DFT results

Q: What does r²SCAN give for Zr3Hf8 (No. 166)?
A: The number of interstitial electrons per formula unit is 0.03.

Task: estimate the r2SCAN+rVV10 result for LiAuGa2Te4 (I-4).
Answer: effective mass of electrons 0.13 mₑ

Q: What does r²SCAN give for GaInLaCa (No. 216)?
A: The number of 5p electrons per indium atom in filled states is 2.3, the DOS-weighted average of E − E_F over occupied In 5p states is -1.54 eV, the number of 4s electrons per gallium atom in filled states is 1.4, the DOS-weighted average of E − E_F over occupied Ga 4s states is -5.91 eV, the number of 4p electrons per gallium atom in filled states is 2.3 and the DOS-weighted average of E − E_F over occupied Ga 4p states is -1.54 eV.

Task: estimate the r²SCAN result for AlPd2ScSr (No. 119).
Answer: CIELAB lightness L* 76, CIELAB a* 1, b* value 8 and CIELAB chroma C* 9

Task: estimate the r²SCAN result for Li8PbO6 (R-3).
Answer: vibrational free energy at 50 K 72 meV per atom, vibrational free energy at 100 K 71 meV per atom, vibrational free energy at 200 K 65 meV per atom, vibrational free energy at 298 K 52 meV per atom, vibrational free energy at 600 K -22 meV per atom and vibrational free energy at 1000 K -176 meV per atom

Q: What does r2SCAN+rVV10 give for the 2D heterostructure MoSSe/WS2?
A: The interlayer binding energy per unit area is 17.79 meV Å⁻², the interlayer spacing is 3.516 Å and the interfacial dipole shift is -0.029 eV.

Q: What does r²SCAN give for In4CaSrAs4 (10-11) (No. 164) (remark: may be polar)?
A: The surface formation energy is 0.75 J/m^2.

Q: What does HSE06 give for Ga5N2AsSb2 (No. 119)?
A: The electronic density of states near the Fermi level (within about 0.2 eV) is 0.083 states/eV per atom.